{"compound": "Au3Ca2Ga4Ir", "space_group": "No. 115", "method": "r²SCAN", "stiffness matrix element C11 [GPa]": 125, "stiffness matrix element C12 [GPa]": 81.4, "stiffness matrix element C13 [GPa]": 84.5, "stiffness matrix element C33 [GPa]": 153, "stiffness matrix element C44 [GPa]": 42.4, "stiffness matrix element C66 [GPa]": 47.5}